Hg2CdBr6 [C2/m]
functional: r2SCAN+rVV10
unit cell volume: 558.7 Å³
number of formula units Z: 2

SrCa3O4 [Pm-3m]
functional: PET-OMAD-S (machine-learned potential)
unit cell volume: 115.6 Å³
number of formula units Z: 1

rock-salt BaS [Fm-3m]
functional: r²SCAN
unit cell volume (8 atoms): 265.3 Å³

CdZn3S2Te2 [R3m]
functional: Stillinger-Weber (force field)
unit cell volume (hexagonal axes): 599.8 Å³
number of formula units Z: 3
volume per atom: 24.99 Å³

Mn3Zn11 [Cmmm]
functional: r²SCAN
unit cell volume: 388.9 Å³
number of formula units Z: 2
volume per atom: 13.89 Å³

NbCo2Ti [Fm-3m]
functional: optB88-vdW
unit cell volume: 221.1 Å³
number of formula units Z: 4

SrLaVO4 [Cmcm]
functional: SevenNet-0 (machine-learned potential)
unit cell volume (Z = 4): 391.5 Å³

C4Cl6 [C2/m]
functional: rVV10
unit cell volume: 475.2 Å³
number of formula units Z: 2